W3Nb (P4/mmm, no. 123) was studied in r2SCAN, where its lowest optical phonon frequency at Γ (imaginary shown as negative) equals 150.9 cm⁻¹, its isotropically averaged linear thermal expansion coefficient (TEC) at 300 K equals 4.501 ppm/K, its linear thermal expansion coefficient perpendicular to the c axis at 300 K equals 4.498 ppm/K, its linear thermal expansion coefficient parallel to the c axis at 300 K equals 4.507 ppm/K, its macroscopic Grüneisen parameter at 300 K equals 1.584 and its Cp(300 K) equals 95.56 J/(mol K).
Within PBEsol+DMFT, FeScC2 (Amm2, no. 38) is found to have a coefficient of the T-linear term in the electronic heat capacity of 13.548 mJ/(mol K²).
(ZnO)0.622(SnO2)0.267(Ga2O3)0.111 glass was studied in r²SCAN+rVV10 (remark: a learned potential made the glass), where its S_vib(300 K) equals 2.60 k_B per atom and its zero-point energy per atom equals 63.6 meV/atom.
NbO (niobium monoxide) (Pm-3m, no. 221) (+1% [111] uniaxial strain) was studied in PBEsol+DMFT, where its coefficient of the T-linear term in the electronic heat capacity equals 2.592 mJ/(mol K²). When unstrained NbO (ordered defect NaCl, Pm-3m) is measured, the Sommerfeld coefficient is 2.48 mJ/(mol K²).
TlAgPdBr5 (C2/c) was studied in r²SCAN+rVV10, where its E above hull equals 56 meV/atom, its cohesive energy of the solid equals 2.67 eV atom⁻¹, its DOS at the Fermi level equals 0.07 per eV per atom, its bare linear specific-heat coefficient γb equals 1.28 mJ/(mol K²), its volumetric mass density equals 5.62 g/cm3 and its ΔHf (incl. SOC) equals -0.471 eV atom⁻¹.
YB (Cmcm, no. 63) was studied in r²SCAN+rVV10, where its CV at 50 K equals 8.6 J/(mol K), its CV at 100 K equals 19.8 J/(mol K), its CV at 200 K equals 32.4 J/(mol K), its CV at 298 K equals 39.0 J/(mol K), its CV at 600 K equals 46.2 J/(mol K) and its CV at 1000 K equals 48.4 J/(mol K).
Within PET-OMAD-S (machine-learned potential), YSc3S4 (Pm-3m) is found to have an isotropically averaged linear thermal expansion coefficient (TEC) at 300 K of 12.18 ppm/K, a macroscopic Grüneisen parameter at 300 K of 1.840, a Cp(300 K) of 182.96 J/(mol K) and a 298.15 K entropy of 211.44 J/(mol K).
Within PET-OMAD-S (machine-learned potential), Te (P3121) is found to have a 298.15 K entropy of 48.03 J/(mol K). Experimentally, it has a standard entropy of 11.88 cal/(mol K) (hexagonal (trigonal symmetry), 298 K).